Calculated properties

* TlPuSe2 (R-3m, rhombohedral): r2SCAN+rVV10 cell volume V (hexagonal axes) 358.8 Å³, number of atoms in the cell 12
* MgAg2SnSSe3 (Cm, monoclinic): BLYP cell volume V 462.8 Å³, number of atoms in the cell 16
* Ba5(BO3)3Br (C2221, orthorhombic): r2SCAN cell volume V 1262 Å³, number of atoms in the cell 72
* BaCaTi2O6 (I-42m, tetragonal): rigid-ion Morse (force field) (remark: doubtful) cell volume V 243.1 Å³, number of formula units Z 2, volume per atom 12.16 Å³
* Co2Zn2In2O7 (P63/mmc, hexagonal): PBE+U cell volume V 341.9 Å³, number of formula units Z 2
* In4Bi (C2/m, monoclinic): r2SCAN cell volume V 283.7 Å³, number of formula units Z 2, volume per atom 28.37 Å³
* Cs2FeSe2 (Ibam): HSE06 cell volume V 726.3 Å³, number of atoms in the cell 20
* Li4Fe5(PO4)6 (P1): r2SCAN+U cell volume V (39 atoms) 447.3 Å³
* YFePt4 (P-6m2, hexagonal): PBEsol cell volume V (Z = 1) 103.1 Å³
* Mg3Cu3S4Te2 (P3m1): HSE06 cell volume V (Z = 1) 272.3 Å³
* eitelite Na2Mg(CO3)2: PBEsol cell volume V (hexagonal axes) 345.2 Å³, number of atoms in the cell 33, volume per atom 10.46 Å³
* ZnCd3O4 (Pm-3m, cubic): optB88-vdW cell volume V 100.6 Å³, number of formula units Z 1, volume per atom 12.58 Å³
* K3NpMo2O10 (P-1, triclinic): r2SCAN cell volume V (Z = 2) 565.1 Å³
* 10H-SiC (P3m1): Tersoff (force field) cell volume V 207.1 Å³, number of formula units Z 10
* brownmillerite dicalcium ferrite: PBEsol, at 300 K with vibrations, on the crystal relaxed again in that cell volume V (Z = 4) 439.6 Å³, volume per atom 12.21 Å³
* FeCd2Ag (P4/mmm): MACE-MPA-0 (machine-learned potential) cell volume V 71.55 Å³, number of formula units Z 1
* Ra4S3O (C2/m, monoclinic): HISS cell volume V 505.3 Å³, number of formula units Z 2
* KTl2 (Fd-3m, cubic): r2SCAN cell volume V (Z = 8) 807.8 Å³
* KNaSnF6 (P312, trigonal): PBEsol cell volume V (Z = 1) 158.0 Å³
* copper titanate (CuTiO3) (Pnma, orthorhombic): PBEsol cell volume V 194.4 Å³, number of atoms in the cell 20
* cubic perovskite KMnF3 (Pm-3m): B3LYP cell volume V (5 atoms) 75.85 Å³
* VGeP (I4mm): LDA cell volume V (Z = 2) 77.47 Å³
* ScAlNAs (R3m, rhombohedral): PET-OMat-S (machine-learned potential) cell volume V (hexagonal axes) 435.1 Å³, number of formula units Z 6, volume per atom 18.13 Å³
* Ga2Al2Sb3As (Cm, monoclinic): SevenNet-0 (machine-learned potential) cell volume V 452.7 Å³, number of formula units Z 2, volume per atom 28.29 Å³
* Sr2PdO3 (Immm): PBE cell volume V 186.3 Å³, number of atoms in the cell 12, volume per atom 15.53 Å³
* CaSF (Cmce, orthorhombic): r2SCAN cell volume V 412.1 Å³, number of atoms in the cell 24
* Sc3Zn4Si2 (P-62m): r2SCAN cell volume V (Z = 1) 147.7 Å³, volume per atom 16.41 Å³
* KAgTe2 (P4/mbm): r2SCAN cell volume V 273.4 Å³, number of formula units Z 2
* Si5P6O25 (R-3): PET-OMat-S (machine-learned potential) cell volume V (hexagonal axes, 108 atoms) 1339 Å³
* LiY3Tl4 (R-3m, rhombohedral): r2SCAN cell volume V (hexagonal axes, 24 atoms) 620.4 Å³, volume per atom 25.85 Å³
* TaWB (P4/mbm, tetragonal): r2SCAN cell volume V 154.9 Å³, number of formula units Z 4
* Ru2CuSi (Fm-3m): r2SCAN cell volume V (Z = 4) 198.6 Å³